* Ti3SnO7 (P21/m, no. 11): r2SCAN calculated band gap 1.67 eV
* PtS2 (R-3m): r2SCAN+rVV10 calculated band gap 0.97 eV; vs measured: PtS2 (P-3m1): band gap = 0.95 eV (layer-type structure)